Simulation summary

formula & space group & theory & formation enthalpy [eV per atom] \\
\hline
Ti2TcAl & Fm-3m & r2SCAN meta-GGA & -0.5 \\